| Formula | Space group | Functional | Result | experiment |
|---|---|---|---|---|
| BaCuScSe3 | Cmcm | DFT (r2SCAN) | highest phonon frequency ω_max 263 cm-1; zone-center wavenumber νLO of the highest longitudinal mode 263 cm-1; average phonon frequency 134 cm-1; θD (from mean phonon frequency) 256 K; maximum phonon gap 0 cm-1; E_ZPE 24.8 meV/atom | - |
| fcc Ca | Fm-3m | DFT (r2SCAN) | highest phonon frequency ω_max 170 cm-1; average phonon frequency 114 cm-1; θD (from mean phonon frequency) 219 K; maximum phonon gap 0 cm-1; E_ZPE 21.3 meV/atom; specific heat cv at 298 K 0.606 J/g·K | Debye temperature = 230 K (fcc, low-temperature value) |